crystal	symmetry	method	result
rock salt SnS	-	GGA-PBE	conventional cell volume (Z = 4) 199.5 Å³
rhombohedral Ca2AsPS6	No. 146	MACE-MPA-0+D3(BJ) (machine-learned potential)	conventional cell volume (hexagonal axes) 689.0 Å³; number of atoms in the cell 30